crystal  space group  method  result
trigonal Pt₂Si₃  P3̄m1  r²SCAN  cell volume (Z = 1) 79.95 Å³; volume per atom 15.99 Å³
rhombohedral In₆AlN₅Sb₂  R3m  PET-OMAD-S (machine-learned potential)  cell volume (hexagonal axes) 788.0 Å³; number of atoms in the cell 42; volume per atom 18.76 Å³
orthorhombic LaNiO₃  Pnma  r²SCAN  cell volume (Z = 4) 225.6 Å³
cubic Ba₂YRuO₆  Fm3̄m  r²SCAN  cell volume 582.0 Å³; number of atoms in the cell 40; volume per atom 14.55 Å³
monoclinic Mn₂NiCu₂  C2/m  r²SCAN  cell volume (10 atoms) 122.2 Å³
trigonal BaGaSiH  P3̄m1  r²SCAN  cell volume 167.0 Å³; number of formula units Z 2
HfAu8  I4/mmm  MACE-MPA-0 (machine-learned potential)  cell volume (18 atoms) 328.6 Å³; volume per atom 18.26 Å³
trigonal PbBiSbO₆  P312  HSE  cell volume 138.8 Å³; number of formula units Z 1
Ge9Si  I-4m2  GGA-PBE  cell volume (20 atoms) 474.7 Å³
orthorhombic Ti₆NbAl₅  Cmmm  r²SCAN  cell volume (Z = 2) 391.0 Å³
monoclinic Zn₂Ge₂AsP₃  C2  MACE-MPA-0 (machine-learned potential)  cell volume 339.3 Å³; number of formula units Z 2; volume per atom 21.21 Å³
Cs4RbAgO2Te  P4/mmm  r2SCAN+D4  cell volume (Z = 1) 339.9 Å³
triclinic ZnTlAlSeTe₃  P1  r²SCAN  cell volume (Z = 1) 219.5 Å³
trigonal HfTaNbC₃  P3̄m1  r²SCAN  cell volume (12 atoms) 138.8 Å³; volume per atom 11.57 Å³
rhombohedral CaLa₂Cu₂Al₇  R3̄m  r²SCAN  cell volume (hexagonal axes, 36 atoms) 710.6 Å³; volume per atom 19.74 Å³
orthorhombic Cs₂LaF₅  Pnma  PBE0  cell volume 809.0 Å³; number of formula units Z 4
CuAu-ordered GaInP2  P-4m2  GGA-PBE  cell volume 94.18 Å³; number of formula units Z 1
orthorhombic La₄CoPd₃  Pmm2  r²SCAN  cell volume 199.4 Å³; number of atoms in the cell 8
Sn3C2Ge  P3m1  PET-OMAD-S (machine-learned potential)  cell volume 234.6 Å³; number of formula units Z 2
trigonal Hf₆PtSn  P3  r²SCAN  cell volume (24 atoms) 490.1 Å³; volume per atom 20.42 Å³
CrB-type NiB  -  GGA-PBEsol  cell volume 62.75 Å³; number of atoms in the cell 8; volume per atom 7.844 Å³
rutile GeO₂  P4₂/mnm  GGA-PBE  cell volume (6 atoms) 58.62 Å³
Nb3Rh  Pm-3n  AM05  cell volume 134.2 Å³; number of formula units Z 2
tetragonal V₄Ru₅In  P4/mmm  r²SCAN  cell volume 140.6 Å³; number of formula units Z 1